Simulation summary

IrPdCaO6 in P-31c, #163; r²SCAN and HSE06; electronic part of the relative permittivity (εel) 7.33; ionic permittivity 7.55; index of refraction 2.71; optical anisotropy Δn 0.964; reflectivity below the band gap 0.212; electronic polarizability 18.7 Å³ per formula unit
K3NiO2 in P42/mnm; r²SCAN and HSE06; electronic part of the relative permittivity (εel) 3.02; index of refraction 1.74; optical anisotropy Δn 0.043; reflectivity below the band gap 0.073; electronic polarizability 12.1 Å³ per formula unit; maximum polar-mode LO frequency ωLO 732 cm^-1
pyrochlore Ru2Yb2O7; PBEsol+U; electronic part of the relative permittivity (εel) 7.45; ionic permittivity 11.7; index of refraction 2.73; optical anisotropy Δn 0.000; reflectivity below the band gap 0.215; electronic polarizability 20.6 Å³ per formula unit
CsSb in P2_12_12_1, #19; r²SCAN and r²SCAN+rVV10; electronic part of the relative permittivity (εel) 6.86; ionic permittivity 3.02; index of refraction 2.62; optical anisotropy Δn 0.807; reflectivity below the band gap 0.200; electronic polarizability 14.6 Å³ per formula unit
Ca3SeF3 in R-3, #148; r2SCAN; electronic part of the relative permittivity (εel) 4.47; ionic permittivity 6.35; index of refraction 2.11; optical anisotropy Δn 0.115; reflectivity below the band gap 0.128; electronic polarizability 17.2 Å³ per formula unit
perovskite SrHfS3 in Pnma; HSE06; electronic part of the relative permittivity (εel) 6.06; index of refraction 2.46; optical anisotropy Δn 0.195; reflectivity below the band gap 0.178; electronic polarizability 17.1 Å³ per formula unit
BiMg2FeO6 in R3; r²SCAN+U and HSE06; electronic part of the relative permittivity (εel) 4.77; ionic permittivity 9.89; index of refraction 2.18; optical anisotropy Δn 0.003; reflectivity below the band gap 0.138; electronic polarizability 14.8 Å³ per formula unit
SnCoO3 in R3c, #161; HSE06; electronic part of the relative permittivity (εel) 4.25; index of refraction 2.06; optical anisotropy Δn 0.051; reflectivity below the band gap 0.120; electronic polarizability 7.00 Å³ per formula unit